Calculated properties

r²SCAN predicts that Sc7S (#63) has an occupation n_3d per Sc atom of 1.9, a centroid of the occupied Sc 3d PDOS (E_F = 0) of -0.94 eV, an occupation n_3p per S atom of 4.8 and a centroid of the occupied S 3p PDOS (E_F = 0) of -5.43 eV. r²SCAN predicts that Nb2Fe3Ga (#194) has an occupation n_4p per Ga atom of 2.7 and a centroid of the occupied Ga 4p PDOS (E_F = 0) of -3.39 eV. r²SCAN gives TiNiAs (P-62m) an occupation n_4p per As atom of 3.9 and a centroid of the occupied As 4p PDOS (E_F = 0) of -5.14 eV. r²SCAN gives MgRuAs (Pnma) an occupation n_4d per Ru atom of 7.6, a centroid of the occupied Ru 4d PDOS (E_F = 0) of -2.50 eV, an occupation n_4s per As atom of 1.6, a centroid of the occupied As 4s PDOS (E_F = 0) of -12.36 eV, an occupation n_4p per As atom of 3.9 and a centroid of the occupied As 4p PDOS (E_F = 0) of -4.76 eV. r²SCAN gives Zr5Zn4Al (#123) an occupation n_4d per Zr atom of 3.5, a centroid of the occupied Zr 4d PDOS (E_F = 0) of -1.94 eV, an occupation n_3d per Zn atom of 9.9, a centroid of the occupied Zn 3d PDOS (E_F = 0) of -7.49 eV, an occupation n_3p per Al atom of 2.3 and a centroid of the occupied Al 3p PDOS (E_F = 0) of -2.80 eV. r²SCAN predicts that Ca5Y (#10) has an occupation n_4d per Y atom of 2.3 and a centroid of the occupied Y 4d PDOS (E_F = 0) of -0.63 eV. r2SCAN+rVV10 gives Bi3SbSe6 (#11) an occupation n_4p per Se atom of 4.5 and a centre of gravity of the occupied Se 4p states with respect to the top of the valence band of -2.24 eV. r2SCAN+U predicts that BiVO(PO4) (P-1) has an occupation n_3p per P atom of 1.0, a centre of gravity of the occupied P 3p states with respect to the top of the valence band of -7.94 eV, an occupation n_2p per O atom of 5.0 and a centre of gravity of the occupied O 2p states with respect to the top of the valence band of -5.53 eV. r2SCAN+rVV10 predicts that Ba3Pd4Bi4 (Immm) has an occupation n_5p per Ba atom of 6.0, a centroid of the occupied Ba 5p PDOS (E_F = 0) of -13.66 eV, an occupation n_4d per Pd atom of 9.5, a centroid of the occupied Pd 4d PDOS (E_F = 0) of -2.73 eV, an occupation n_6s per Bi atom of 1.8 and a centroid of the occupied Bi 6s PDOS (E_F = 0) of -10.98 eV. r2SCAN+rVV10 predicts that Cs3OAt (#194) has an occupation n_5p per Cs atom of 5.9, a centre of gravity of the occupied Cs 5p states with respect to the top of the valence band of -8.54 eV, an occupation n_2p per O atom of 5.4, a centre of gravity of the occupied O 2p states with respect to the top of the valence band of -0.17 eV, an occupation n_6p per At atom of 5.7 and a centre of gravity of the occupied At 6p states with respect to the top of the valence band of -2.65 eV. r²SCAN predicts that Cs2Cr2O7 (#15) has an occupation n_5p per Cs atom of 5.9, a centre of gravity of the occupied Cs 5p states with respect to the top of the valence band of -5.47 eV, an occupation n_3d per Cr atom of 3.9, a centre of gravity of the occupied Cr 3d states with respect to the top of the valence band of -3.25 eV, an occupation n_2p per O atom of 4.7 and a centre of gravity of the occupied O 2p states with respect to the top of the valence band of -1.77 eV. r²SCAN predicts that DyPt2Ge2 (#139) has an occupation n_4p per Ge atom of 2.9 and a centroid of the occupied Ge 4p PDOS (E_F = 0) of -4.35 eV.